Compound, Symmetry, System, Method, Remark, Result
CuK2O6Pt2, #12, -, r²SCAN+U, -, Weiss temperature -0.84 K
glauberite (sodium calcium sulfate), -, -, r²SCAN shifted to the HSE06 gap, -, direct absorption edge (α = 1 μm⁻¹) 8.63 eV; calculated optical absorption onset relative to Eg 1.01 eV; direct absorption edge (α = 10 μm⁻¹) 9.19 eV; direct optical absorption coefficient α at λ = 589 nm 0.00 per μm; ideal PCE at 0.5 μm absorber thickness (direct transitions only) 0.0 %
V2Ga3, C2/m, -, HSE06, -, bulk modulus 138 GPa
YbIn, Pm-3m, -, r²SCAN, -, Yb 5d electron count per atom (filled states) 1.8; normalized first moment of the occupied Yb 5d projected density of states about EF -2.87 eV; Yb 4f electron count per atom (filled states) 13.8; normalized first moment of the occupied Yb 4f projected density of states about EF -0.34 eV; In 5s electron count per atom (filled states) 1.0; normalized first moment of the occupied In 5s projected density of states about EF -5.63 eV
Ga4Sn2Sr, #15, -, r²SCAN, -, R(450 nm) 67 %; R(550 nm) 68 %; R(633 nm) 69 %; R(650 nm) 69 %
AgBiMo4O14, I4, electrons, r²SCAN with spin–orbit coupling, -, "S (600 K, doping 1e+18 cm⁻³) -713 uV/K; S (600 K, doping 1e+19 cm⁻³) -514 uV/K; S (600 K, doping 1e+20 cm⁻³) -316 uV/K; S (600 K, doping 1e+21 cm⁻³) -122 uV/K"
Br2Hg2S2Sn, #14, -, r²SCAN+rVV10, -, shear modulus μ 9.2 GPa; Young's modulus of elasticity 24.5 GPa; Poisson's coefficient ν 0.33; mass density 6.34 g/cm^3; bulk modulus (K) 23.6 GPa; AU 0.67
lithium aluminum nitride, #206, n-type carriers, HSE06 with spin–orbit coupling, -, maximum S²σ/τ at room temperature 7.9 ×10¹⁰ W/(m K² s); maximum S²σ/τ at 600 K 23 ×10¹⁰ W/(m K² s); maximum S²σ/τ at 900 K 41 ×10¹⁰ W/(m K² s)
C2MoU, #62, -, r²SCAN, -, maximum local magnetic moment 0.95 μB; magnetic polarization J 0.00 T; spin polarization ratio at the Fermi energy (absolute value) 0.00 %; energy change from FM to the most stable non-FM ordering -5 meV per magnetic atom
Rb2MgNpS4, P2/m, -, r²SCAN+rVV10, -, hull distance 22 meV per atom; atomization energy per atom 4.29 eV per atom; mass density 4.50 g/cm^3; formation energy E_f calculated with spin–orbit coupling (SOC) -1.698 eV per atom
Au2GeSe3, #9, -, PBEsol, -, formation energy per atom -0.07 eV per atom
As7BGa5In, #160, -, r²SCAN, -, calculated bandgap 0.00 eV
GeLaSeY, #160, -, r²SCAN+rVV10, -, volume 27.2 Å3/atom
AlCuGa, #216, -, r²SCAN, -, imaginary dielectric function ε2 (interband only) at 3 eV 24; imaginary dielectric function ε2 (interband only) at 5 eV 5.9
IrO12Sr4Ti3, #83, "(001)-oriented surface, Ti2O4-terminated, with Sr2O2 beneath, from the bulk band edges", HSE06, -, E_vac − E_CBM 4.53 eV
Ba2PdAg2, C2/m, -, r²SCAN, -, elastic constant C44 14.5 GPa; elastic constant C55 16.5 GPa; elastic constant C66 13.8 GPa; elastic constant C15 -3.2 GPa; elastic constant C25 -4.1 GPa; elastic constant C35 -4.3 GPa
3R delafossite CuO2Y, -, -, PBEsol, -, "lowest zone-center optical phonon frequency (negative if imaginary) 121.3 cm-1; Tr(κL)/3 at room temperature 17.89 W/(m K); basal-plane (⊥ c) lattice thermal conductivity at room temperature 15.97 W/(m K); κL,c(300 K) 21.73 W/(m K); isotopically pure lattice thermal conductivity κ_pure at room temperature, averaged over x, y and z 18.17 W/(m K)"
Br2ClMgTl, #123, -, r²SCAN+rVV10, -, hull distance 46 meV per atom; atomization energy per atom 3.21 eV per atom; mass density 5.17 g/cm^3; formation energy E_f calculated with spin–orbit coupling (SOC) -1.485 eV per atom
H6IrNaY, #216, -, r²SCAN, -, calculated bandgap 0.00 eV
Cs2LiNbS4, #2, -, r²SCAN and r²SCAN+rVV10, -, max. polar LO freq. 486 cm-1
AuGeN2Ti4, #187, -, r²SCAN, -, reflection dip wavelength λ_dip 630 nm; reflectance at the dip 51 %
Cl6Cs2CuV, #164, -, r²SCAN+U+rVV10, -, magnetic moment per atom 0.20 μ_B/atom
CuZn2GaS4, I-42m, Al on Zn's site, r²SCAN with HSE06 band edges, -, unpaired electron count at charge +1 0.00; unpaired electron count at charge 0 1; unpaired electron count at charge -1 0.00
Se2TaTe2W, #156, "S-on-Se substitution (S_Se) (site 2 of 4), 1 in every 12 substituted", TM, doubtful: it includes the strain energy of another functional's geometry, substitution energy E_sub -0.42 eV
Ba2CuNi2, #166, -, "Meep, on r²SCAN+rVV10", -, wire-grid extinction ratio (ER) at λ = 248 nm 10.2 dB; TM transmittance of the wire-grid polarizer at 248 nm 34 %
AlRh5Zn2, #139, -, r²SCAN, -, Vzz(Zn) -0.96 ×10²¹ V/m²; asymmetry parameter η of the Zn EFG tensor 0.00; magnitude of e²qQ/h at the Zn site 2.82 MHz; highest zero-field quadrupole resonance frequency of the Zn nuclei 0.847 MHz; Vzz(Al) -0.45 ×10²¹ V/m²; asymmetry parameter η of the Al EFG tensor 0.00
MgRh2Sn2, #127, -, r²SCAN, -, small-sphere absorption in water over the 400–700 nm range 17 μm²/μm³; small-sphere absorption in water over the 700–1350 nm range 5.9 μm²/μm³
NaS2Tl, #166, -, r²SCAN, -, conduction-band effective mass parallel to the ab plane 0.39 m0; electron effective mass along c 0.55 m0
orthorhombic ruthenium ditelluride, -, self-trapped electron polaron, r²SCAN, no self-trapped carrier was found, self-trapping energy 0.00 eV
RaFe2(PO4)2, P-1, -, HSE06, -, calculated smallest direct gap 3.34 eV; calculated electronic band gap Eg with SOC included 3.34 eV
Ag3CuS2, #166, -, r²SCAN+rVV10, -, Bader partial charge averaged over Ag sites 0.33 e; Bader partial charge averaged over Cu sites 0.40 e; Bader partial charge averaged over S sites -0.70 e
BaIn6Pd, #123, -, r²SCAN, -, volume 26.6 Å3/atom